DFT results

formula  space group  system  theory  remark  result
Al1 Ge1 O3  No. 162  (101̄0) slab, 16.8 Å film  MS-PBEl  doubtful: it includes the strain energy of another functional's geometry  surface energy 1.25 J/m²
Ca1 O10 S6 Sb10  No. 15  oxygen-on-sulfur antisite, site 8f at 0.17 0.07 0.31, in the growth that favours it most  r2SCAN with HSE06 band edges  further charges may be stable; The perfect crystal gains by a distortion that a defect or a carrier set off in another calculation, so it is probably unstable at 0 K, and these numbers are for the undistorted form  formation energy with Fermi level in mid gap 0.12 eV
Au1 Pt4  No. 166  -  r2SCAN  -  absorption of a small sphere in water (400 to 700 nm) 13 μm²/μm³; absorption of a small sphere in water (700 to 1350 nm) 2.3 μm²/μm³
C₂H₈ClN₅O  No. 2  -4.5% uniaxial strain along [001]  SCAN0  -  calculated band gap 6.78 eV
In4Te3  Pnnm  -  r2SCAN+rVV10  without LO-TO splitting  highest zone-center phonon 205 cm⁻¹
ordered Cd₀.₂₅Zn₀.₇₅S  No. 31  -  strained cells' levels (r2SCAN, without spin-orbit coupling)  -  holes' deformation potential 1.8 eV
Bi2 Ga2 Zr5  No. 64  -  r2SCAN  -  field gradient Vzz (Ga) 3.75 ×10²¹ V/m²; field gradient's asymmetry (Ga) 0.19; quadrupole coupling size (Ga) 15.5 MHz; highest NQR line (Ga) 7.80 MHz; field gradient Vzz (Bi) 17.1 ×10²¹ V/m²; field gradient's asymmetry (Bi) 0.51
Ag1 F5 Ti1  No. 15  -  r2SCAN  -  density 3.93 g/cm³